Calculated properties

formula; symmetry; system; method; surface ionization energy [eV]
(100) GeS2 surface; No. 14; -; r2SCAN+rVV10; 6.8
(001) B2AsP surface; No. 115; a half layer of As termination above B, from the bulk band edges; r2SCAN; 5.5
CoMnV4O12 (cobalt manganese vanadium oxide); No. 1; (010)-oriented surface, O (out of VO) termination above V (out of VO) and O, from the bulk band edges; HSE06; 8.3
(001) anti-K2NiF4-type Ca4P2O surface; -; Ca termination above P, from the bulk band edges; HSE06; 3.9
TiMnIrGe (titanium manganese iridium germanide); No. 216; (110)-oriented surface, TiMnIrGe termination above TiMnIrGe, from the bulk band edges; r2SCAN; 4.2
TiTe (titanium telluride); No. 62; (100)-oriented surface, d_slab = 10.1 Å; HISS+SOC; 5.0
(010) Ag3PS4 surface; No. 31; 2 S termination above 2 Ag, from the bulk band edges; HSE06; 6.2
(010) ZrMnYCaO6 surface; No. 9; -; r2SCAN; 4.6
Ba3FeN3 (barium iron nitride); No. 176; (10-11)-oriented surface, Ba termination above Ba and N, from the bulk band edges; r2SCAN; 1.9
Ba2(O2)F2; C2/m; (110) surface, ending in BaF over O, from the bulk band edges; r2SCAN; 2.8
InGaAl3Sb5 (indium gallium aluminum antimonide); No. 160; (11-20)-oriented surface, d_slab = 4.4 Å; SCAN+rVV10; 5.2
Ba2ScInS5; Cmc21; (100) surface, ending in Ba2ScInS5 over Ba2ScInS5, from the bulk band edges; r2SCAN+rVV10; 5.2
(0001) alpha-B6O surface; -; 3 B termination above 3 B, from the bulk band edges; HSE06; 7.8
(001) MgCu2SiSe2S2 surface; No. 5; a half layer of Mg termination above Se, from the bulk band edges; r2SCAN; 5.0
CuMg9O10 (copper magnesium oxide); No. 12; (30-1)-oriented surface, CuMg9O10 termination above CuMg9O10, from the bulk band edges; r2SCAN; 3.7
Ca6MoO8 (calcium molybdenum oxide); No. 139; (110)-oriented surface, O termination above Ca4O2, from the bulk band edges; r2SCAN+U; 3.0